Calculated properties

With GGA-PBEsol, we obtain for titanium at the iron position (TiFe) in monoclinic FeAsO4 (1 in every 8 substituted) (remark: not the ground state) a substitutional energy of -5.57 eV.
Calculations on Al substituting for Zn (next to 4 Au and 4 Rh) in Rh3AuZn4 (space group Pmmm) (1 in 16) with GGA-PBEsol yield a substitutional energy of -1.11 eV.
With r²SCAN, we obtain for barium at the tantalum position (BaTa) in θ-TaN (space group P-6m2) (1 in every 18 substituted) a substitutional energy of 8.39 eV.
Calculations on indium at the aluminum position (InAl) in Ti3AlC (space group R-3m) (1 in every 7 substituted) with r²SCAN yield a substitutional energy of 0.06 eV.
With DFT-LDA, we obtain for platinum at the tin position (PtSn) in stannite Cu2HgSnSe4 (space group I-42m) (1 in every 4 substituted) (remark: doubtful: it includes the strain energy of another functional's geometry) a substitutional energy of 1.97 eV.
With HSE, we obtain for Bi substituting for Se (site 7 of 7) in a sheet of Sn4SSe7 (1 in 21) (remark: doubtful) a substitutional energy of 1.95 eV.
Calculations on antimony at the lead position (SbPb) (site 2 of 2) in Pb2ZrTiO6 (space group R3m) (1 in every 8 substituted) with WC (remark: doubtful: it includes the strain energy of another functional's geometry) yield a substitutional energy of 2.15 eV.
Calculations on niobium at the titanium position (NbTi) in MgTiIrGa (space group F-43m) (1 in every 16 substituted) with r²SCAN+rVV10 yield a substitutional energy of 1.56 eV.